First-principles data

Within r²SCAN, Ta3MoMn2 (space group P4/mmm) is found to have an E above hull of 53 meV per atom, a crystal binding energy relative to isolated atoms of 6.09 eV/atom, a density of states at the Fermi level of 0.58 per eV per atom, a band value of the electronic specific heat coefficient of 8.22 mJ/(mol K²), a mass density of 13.79 g/cc and a formation energy E_f calculated with spin–orbit coupling (SOC) of -0.111 eV/atom.

AcAs (space group Fm-3m) was studied in r²SCAN+rVV10, harmonic, where its upper bound over lower bound of the lowest forbidden phonon frequency range (DFT-r2SCAN, 1 if there is none) equals 1, its phonon zero-point energy computed with the r2SCAN functional equals 20.0 meV per atom and its r2SCAN vibrational entropy at 298 K equals 86.8 J/(mol K).